At the r2SCAN meta-GGA level, a (1 0 1)-oriented surface of LuCu2O4 (I41/a, #88) (outermost layer O, subsurface LuO, from the bulk band edges) shows a surface ionization energy of 5.18 eV. According to r2SCAN meta-GGA, a (1 0 1)-oriented surface of Zr2Ni2GaBi (I-42d, #122) (outermost layer ZrBi, subsurface Ni and ZrGa, from the bulk band edges) has a surface ionization energy of 4.34 eV. According to HISS, a (11-20)-oriented surface of SrZnOTe (P63mc, #186) (d_slab = 8.3 Å) has a surface ionization energy of 5.58 eV. According to r²SCAN+U, a (0 0 1)-oriented surface of Cu2ZnO4 (I41/amd, #141) has a surface ionization energy of 6.93 eV.